Computed values

SiO1.45N0.36 glass
functional: r2SCAN+rVV10
remark: a learned potential made the glass
mass density (ρ): 2.51 g/cm³

amorphous Si95Al5 oxynitride with 24% N
functional: r2SCAN+rVV10
remark: a learned potential made the glass
mass density (ρ): 2.504 g/cm³
modulus of elasticity in tension: 104.864 GPa
average cation coordination number: 3.982
average bond distance: 1.664 Å
formation energy: -2.417 eV atom⁻¹

TaNbO5 (Pnma)
functional: r2SCAN
calculated density: 4.70 g/cm³
formation energy with respect to competing phases: 89 meV atom⁻¹
atomization energy per atom: 6.99 eV atom⁻¹

TlSeS2 (P1, triclinic)
functional: r2SCAN+rVV10
calculated density: 5.14 g/cm³
formation energy with respect to competing phases: 71 meV atom⁻¹
atomization energy per atom: 2.92 eV atom⁻¹

CCTO (calcium copper titanate)
functional: r2SCAN
calculated density: 5.06 g/cm³
formation energy with respect to competing phases: 11 meV atom⁻¹
atomization energy per atom: 5.91 eV atom⁻¹

Ba2GeTe4 (P21/m)
functional: r2SCAN+rVV10
calculated density: 5.37 g/cm³
formation energy with respect to competing phases: 33 meV atom⁻¹
atomization energy per atom: 3.87 eV atom⁻¹

MgFeIn4O8 (P2221)
functional: r2SCAN+U
calculated density: 6.25 g/cm³
formation energy with respect to competing phases: 34 meV atom⁻¹
total DOS at the Fermi energy: 0.04 per eV per atom

Ba3Y2Zr2Si16N28 (Cm, monoclinic)
functional: r2SCAN
calculated density: 4.43 g/cm³
formation energy with respect to competing phases: 38 meV atom⁻¹
atomization energy per atom: 6.01 eV atom⁻¹

CeCu2O4 (I4_1/a, tetragonal)
functional: r2SCAN+U
calculated density: 6.91 g/cm³

ordered Hf0.5Zr0.5 (R-3m, rhombohedral)
functional: r2SCAN+D4
calculated density: 9.84 g/cm³
formation energy with respect to competing phases: 103 meV atom⁻¹
total DOS at the Fermi energy: 1.41 per eV per atom

Zn3SnSe5 (C2221)
functional: r2SCAN+rVV10
calculated density: 5.33 g/cm³
formation energy with respect to competing phases: 21 meV atom⁻¹
atomization energy per atom: 3.13 eV atom⁻¹

MgMo5Te8 (F-43m, cubic)
functional: r2SCAN
calculated density: 6.750 g/cm³
mean NN distance: 2.638 Å
cell parameter a: 11.45 Å
avg. NN distance at the Te site (4 neighbors): 2.766 Å

NaAg3C4N4S4 (P1, triclinic)
functional: PBEsol
calculated density: 3.308 g/cm³
mean NN distance: 1.546 Å
cell parameter a: 6.148 Å
lattice constant b: 6.242 Å
unit-cell edge length c: 7.883 Å
Na-site bond distance averaged over the first neighbor shell: 2.302 Å

YMnC2 (Cmcm, orthorhombic)
functional: r2SCAN
calculated density: 5.74 g/cm³
formation energy with respect to competing phases: 10 meV atom⁻¹
atomization energy per atom: 5.99 eV atom⁻¹
total DOS at the Fermi energy: 0.18 per eV per atom

BaZn4 (I4/mmm, tetragonal)
functional: r2SCAN
remark: elastically unstable
calculated density: 6.02 g/cm³

SrMg2AsBi (P3m1, trigonal)
functional: r2SCAN
calculated density: 4.914 g/cm³
mean NN distance: 2.857 Å
cell parameter a: 4.610 Å
unit-cell edge length c: 7.714 Å
avg. NN distance at the Sr site (12 neighbors): 3.631 Å

Na5Ag2Tl5 (R-3m)
functional: r2SCAN
calculated density: 7.30 g/cm³
atomization energy per atom: 1.89 eV atom⁻¹
total DOS at the Fermi energy: 0.40 per eV per atom

Sr2Ca3Si4 (P2_1/c, monoclinic)
functional: r2SCAN
calculated density: 2.75 g/cm³

PtFe2 (Fm-3m, cubic)
functional: r2SCAN
calculated density: 10.18 g/cm³
mean NN distance: 2.533 Å
cell parameter a: 5.849 Å
avg. NN distance at the Fe site (4 neighbors): 2.533 Å

BiRe2O6 (C2/c)
functional: r2SCAN
calculated density: 10.26 g/cm³
formation energy with respect to competing phases: -12 meV atom⁻¹
atomization energy per atom: 5.44 eV atom⁻¹
total DOS at the Fermi energy: 0.25 per eV per atom

CsF3 (R-3m)
functional: r2SCAN
calculated density: 4.09 g/cm³
formation energy with respect to competing phases: -31 meV atom⁻¹
atomization energy per atom: 2.41 eV atom⁻¹

La4Ru3 (I-43d, cubic)
functional: r2SCAN
calculated density: 8.19 g/cm³
formation energy with respect to competing phases: 153 meV atom⁻¹
atomization energy per atom: 5.07 eV atom⁻¹
total DOS at the Fermi energy: 0.23 per eV per atom

Ru2SiP (P4/mmm, tetragonal)
functional: r2SCAN
calculated density: 8.653 g/cm³
mean NN distance: 2.529 Å
cell parameter a: 2.929 Å
unit-cell edge length c: 5.845 Å
avg. NN distance at the Si site (14 neighbors): 2.696 Å

HoCu4Be (P-6m2, hexagonal)
functional: r2SCAN
calculated density: 8.57 g/cm³
formation energy with respect to competing phases: 37 meV atom⁻¹
total DOS at the Fermi energy: 0.56 per eV per atom